When Na₃Sr₅Nb₄V₄O₂₄ (space group P1) is calculated with DFT-r2SCAN, the unit-cell volume (Z = 1) is 477.2 Å³.